[the study of a defect (r2SCAN+rVV10, against HSE06's band edges)] Cs3CaSn2Br9 (Pnma, No. 62), H at an interstitial site (H_i): formation energy of interstitial H⁺ with the Fermi level at the valence band maximum = 0.53 eV, defect formation energy at mid-gap under the most favorable growth conditions = 1.56 eV